DFT results

Compound, Space group, Method, Remark, Result
ScFe2Sn2, Pbcm, PBE, -, unit cell volume (Z = 4) 355.6 Å³; volume per atom 17.78 Å³
MgTa5O12, C2, PBEsol, -, unit cell volume (Z = 2) 471.3 Å³
layered LiRhO2, R-3m, r2SCAN, -, unit cell volume (hexagonal axes) 112.8 Å³; number of atoms in the cell 12
AgCu₂Al, P3̄m1, PBEsol, -, unit cell volume 54.87 Å³; number of atoms in the cell 4
Sc₃InN₄, Cmmm, r2SCAN, -, unit cell volume (16 atoms) 188.5 Å³
Ca₃Ir₂Zn, R3̄c, r2SCAN, -, unit cell volume (hexagonal axes) 869.4 Å³; number of formula units Z 6
PuRu3C, Pm-3m, MS-PBEl, -, unit cell volume (5 atoms) 70.03 Å³
MnCoAl, P4/nmm, HSE06, doubtful, unit cell volume (6 atoms) 85.57 Å³
CsBiO₂, P4mm, r2SCAN, -, unit cell volume 94.08 Å³; number of atoms in the cell 4; volume per atom 23.52 Å³
PrMgCu2, R-3m, r2SCAN, -, "unit cell volume (hexagonal axes, 12 atoms) 242.6 Å³"
Nb₃Ta₂Mo₂, R3̄m, vdW-DF3-opt1, -, unit cell volume (hexagonal axes) 354.9 Å³; number of atoms in the cell 21
neodymium phosphate, P2₁/c, PBE0, -, unit cell volume 295.0 Å³; number of formula units Z 4; volume per atom 12.29 Å³
GdH₂Cl, R3̄m, r2SCAN+rVV10, -, "unit cell volume (hexagonal axes, Z = 6) 355.9 Å³"
In2PSb, R3m, PET-OMat-S (machine-learned potential), -, unit cell volume (hexagonal axes) 376.3 Å³; number of formula units Z 3; volume per atom 31.36 Å³
AcFeO₆I, P312, PBEsol, doubtful, unit cell volume 123.7 Å³; number of formula units Z 1
Sr₂PdC₃, P4/mmm, r2SCAN, -, unit cell volume 103.0 Å³; number of formula units Z 1; volume per atom 17.16 Å³
Pt2GeSi, Pmn21, PET-OMat-S (machine-learned potential), -, unit cell volume 128.5 Å³; number of formula units Z 2; volume per atom 16.07 Å³
sodium hexafluorobismuthate, P312, PBEsol, -, unit cell volume 130.3 Å³; number of atoms in the cell 8
In6P4SbAs, C222, LDA, -, unit cell volume 640.7 Å³; number of formula units Z 2
tungsten(VI) oxide, Cc, r2SCAN+U, -, unit cell volume 540.2 Å³; number of formula units Z 8
KZnP, P6₃/mmc, TM, -, unit cell volume 140.7 Å³; number of atoms in the cell 6
Sr₂TeBr₂, P3̄m1, r2SCAN+rVV10, -, unit cell volume (Z = 1) 174.8 Å³
ScMgGe, Pnma, r2SCAN, -, unit cell volume (12 atoms) 234.2 Å³
SnMg3SeTe3, Pmm2, optB88-vdW, -, unit cell volume 284.9 Å³; number of formula units Z 1
Tl₂CeP₂S₇, P2₁/c, AM05, it relaxed far from the starting structure, unit cell volume 1284 Å³; number of formula units Z 4; volume per atom 26.76 Å³
Sr₂Fe₂AsO₃, P4/nmm, r2SCAN, -, unit cell volume 247.7 Å³; number of atoms in the cell 16
Ca₂VO₃, Immm, r2SCAN, -, unit cell volume (12 atoms) 147.0 Å³
Mg₂ScWO₆, R3, r2SCAN, -, unit cell volume (hexagonal axes) 326.5 Å³; number of formula units Z 3
vanadium(III) fluoride, Imma, r2SCAN, -, unit cell volume (Z = 8) 463.4 Å³; volume per atom 14.48 Å³
silver orthosilicate, P4₂/n, r2SCAN, -, unit cell volume (18 atoms) 261.7 Å³
HfSnS₄, I4₁/a, SevenNet-l3i5 (machine-learned potential), -, unit cell volume (Z = 4) 514.3 Å³
Li₂AgAl₅, P4/mmm, r2SCAN, -, unit cell volume (8 atoms) 128.6 Å³; volume per atom 16.07 Å³